At the HSE06+SOC level, the interface of Si₀.₃₁₂₅Ge₀.₆₈₇₅ with Si₀.₅₃₁₂₅Ge₀.₃₄₃₇₅Sn₀.₁₂₅, pseudomorphic on Ge(001) shows a calculated band gap of the first layer of 0.753 eV.
According to HSE06+SOC, In0.25Ga0.75N/In0.375Al0.625N on ZnO(0001) has a calculated band gap of the first layer of 2.291 eV and a calculated band gap of the second layer of 2.837 eV.
At the HSE06+SOC level, the interface of Si₀.₇₅Ge₀.₂₅ with Si₀.₉₀₆₂₅Sn₀.₀₉₃₇₅, pseudomorphic on Si₀.₇₅Ge₀.₂₅(110) shows a calculated band gap of the first layer of 1.035 eV.